Computed values

TlBiCdTe3 (thallium bismuth cadmium telluride) (space group P21/m)
functional: r²SCAN+rVV10
energy above hull: 34 meV/atom
cohesive energy: 2.66 eV/atom
density: 7.30 g/cm³
formation energy with spin-orbit coupling: -0.307 eV/atom

Tl2CaOsO6 (thallium calcium osmium oxide) (space group C2/m)
functional: DFT-r2SCAN
energy above hull: 0.0 meV/atom
cohesive energy: 4.64 eV/atom
density: 8.41 g/cm³
formation energy with spin-orbit coupling: -1.459 eV/atom

BaIr2P2 (space group P3221)
functional: DFT-r2SCAN
energy above hull: 25 meV/atom
cohesive energy: 5.60 eV/atom
density: 9.90 g/cm³
formation energy with spin-orbit coupling: -0.964 eV/atom

VWO4 (vanadium tungsten oxide) (space group P-1)
functional: r²SCAN+U
energy above hull: 35 meV/atom
density: 7.61 g/cm³

NaBaAuSnS4 (space group I-4)
functional: r²SCAN+rVV10
energy above hull: 79 meV/atom
cohesive energy: 3.95 eV/atom
density: 4.99 g/cm³
formation energy with spin-orbit coupling: -1.072 eV/atom

Cs3Np2Cl9 (cesium neptunium chloride) (space group R-3c)
functional: r²SCAN+U
energy above hull: 29 meV/atom
density: 4.12 g/cm³

BeIn2Po4 (space group I-4)
functional: r²SCAN+rVV10
energy above hull: 0.0 meV/atom
cohesive energy: 2.94 eV/atom
density: 7.44 g/cm³
formation energy with spin-orbit coupling: -0.149 eV/atom

C12H14N6Ni (space group P-1)
functional: r²SCAN+rVV10
energy above hull: 193 meV/atom
cohesive energy: 4.83 eV/atom
density: 1.56 g/cm³

WCl3 (tungsten chloride) (space group P1)
functional: r²SCAN+U+rVV10
energy above hull: 253 meV/atom
density: 5.18 g/cm³

LiCu2AsS4 (space group I-42m)
functional: DFT-r2SCAN
energy above hull: 12 meV/atom
cohesive energy: 3.52 eV/atom
density: 3.72 g/cm³

InTa7O19 (indium tantalum oxide) (space group P-6c2)
functional: DFT-r2SCAN
energy above hull: 32 meV/atom
cohesive energy: 7.11 eV/atom
density: 8.43 g/cm³
formation energy with spin-orbit coupling: -2.951 eV/atom

As4Ba3Si2 (space group C2/c)
functional: r²SCAN+rVV10
energy above hull: 89 meV/atom
cohesive energy: 4.08 eV/atom
density: 4.98 g/cm³